DFT results

When Cs2AgCuBr4Cl2 (I4/mmm) is calculated with r2SCAN+U+rVV10, the unit cell volume is 583.6 Å³, the number of formula units Z is 2 and the volume per atom is 29.18 Å³.
When Sr2ZrSnO6 (Amm2) is calculated with CHGNet 0.3.0 (machine-learned potential), the cell volume V is 288.3 Å³ and the number of formula units Z is 2.
When V4TiO8 (C2/m) is calculated with DFT (r2SCAN) (remark: not the ground state), the cell volume is 280.9 Å³ and the number of formula units Z is 2.
When AgLiCl2 (R-3m) is calculated with DFT (r2SCAN), the volume of the unit cell (hexagonal axes, 12 atoms) is 230.6 Å³ and the volume per atom is 19.22 Å³.
When ZrTaTe6 (P-1) is calculated with r2SCAN+rVV10, the unit cell volume (16 atoms) is 453.3 Å³.
When VMoTe2Cl6O3F7 (Pm) is calculated with r2SCAN+rVV10, the unit-cell volume (20 atoms) is 362.6 Å³.
When Ti14W4B4C17 (P-3m1) is calculated with DFT (r2SCAN), the unit cell volume (39 atoms) is 386.1 Å³.
When VTcF6 (R-3) is calculated with hybrid DFT (HSE06), the cell volume V (hexagonal axes) is 355.4 Å³ and the number of atoms in the cell is 24.
We ran DFT (r2SCAN) on WHf3O8 (P2/m) and found that its volume of the conventional unit cell (12 atoms) is 146.1 Å³ and its volume per atom is 12.18 Å³.
We ran BLYP on HgBiO2 (P6_3/mmc) and found that its unit-cell volume (Z = 2) is 163.7 Å³.
We ran DFT (PBEsol) on In6P3SbAs2 (Cm) and found that its unit cell volume is 665.1 Å³, its number of atoms in the cell is 24 and its volume per atom is 27.71 Å³.
When Cs2BiSbO4 (C2) is calculated with DFT (PBE), the unit cell volume is 410.9 Å³ and the number of atoms in the cell is 16.
When CoNi4Ag3 (P4mm) is calculated with MACE-MPA-0 (machine-learned potential), the cell volume V (8 atoms) is 109.2 Å³.
When MoAl5 (R-3c) is calculated with DFT (r2SCAN), the unit cell volume (hexagonal axes) is 545.5 Å³, the number of formula units Z is 6 and the volume per atom is 15.15 Å³.
We ran DFT (r2SCAN) on Y4Ir7Si6 (Im-3m) and found that its unit cell volume (34 atoms) is 563.0 Å³.
We ran DFT (r2SCAN) on RbErO2 (R-3m) and found that its conventional cell volume (hexagonal axes, 12 atoms) is 199.2 Å³.